Calculated properties

* tetragonal LiNiMnF6 (P4_2nm): r2SCAN+U total magnetic moment 0.00 μB/formula unit
* Hf5NiSb3 (P63/mcm): r2SCAN+rVV10 total magnetic moment 0.00 μB/formula unit
* cubic VFe4Au (F-43m): DFT-r2SCAN total magnetic moment 7.63 μB/formula unit
* cubic Rh2FeIn (Fm-3m): DFT-r2SCAN total magnetic moment 4.5 μB/formula unit
* Mn5Si3O12 (Ia-3d): r2SCAN+D4 total magnetic moment 23.0 μB/formula unit
* tetragonal CsLiF2 (I4/mcm): DFT-r2SCAN total magnetic moment 0.00 μB/formula unit
* trigonal Fe3Co4Ga2 (P-3m1): DFT (LDA) (remark: another spin order may be lower) total magnetic moment 12.27 μB/formula unit
* hexagonal RhBeAl (P-62m): DFT-r2SCAN total magnetic moment 0.00 μB/formula unit
* tetragonal Sr2Li2CoO2S2 (I4/mmm): PBEsol+SOC (remark: another spin order may be lower) total magnetic moment 1.87 μB/formula unit
* tetragonal BaLaZr3Os2SnS (I4/mmm): DFT-r2SCAN (remark: the magnetic order is undecided) total magnetic moment 0.00 μB/formula unit
* trigonal K5Pd7Sc5Te19 (P3m1): r2SCAN+rVV10 total magnetic moment 0.00 μB/formula unit
* monoclinic Co2PtCu (Cm): BLYP (remark: another spin order may be lower) total magnetic moment 3.52 μB/formula unit
* cubic CaIrSb (F-43m): DFT-PBEsol total magnetic moment 0.00 μB/formula unit
* Ba3CaIr2O9 (C2/c): DFT-r2SCAN total magnetic moment 0.00 μB/formula unit
* tetragonal Co3Ir2Si5 (P4/mmm): DFT (LDA) (remark: another spin order may be lower) total magnetic moment 0.57 μB/formula unit
* trigonal LiCoFeF6 (P321): PBE+U total magnetic moment 2.00 μB/formula unit
* trigonal K2W4O13 (potassium tetratungstate) (P-3): DFT-r2SCAN total magnetic moment 0.00 μB/formula unit
* tetragonal Cd2GeS4 (I-42m): DFT-HSE06 total magnetic moment 0.00 μB/formula unit
* CoPt5Ni6 (Immm): DFT-r2SCAN total magnetic moment 8.94 μB/formula unit
* Rb2BaFeO4 (I-4): r2SCAN+U total magnetic moment 0.00 μB/formula unit
* tetragonal MgCd2In2 (I4/mmm): DFT-r2SCAN total magnetic moment 0.00 μB/formula unit
* tetragonal BaLaMn2O5 (P4/mmm): r2SCAN+U total magnetic moment 0.00 μB/formula unit
* (C4H8S2)(Br2) (P-1): r2SCAN+D4 total magnetic moment 0.00 μB/formula unit
* tetragonal Ni6SnTe2 (I4mm): DFT-r2SCAN (remark: the magnetic order is undecided) total magnetic moment 0.21 μB/formula unit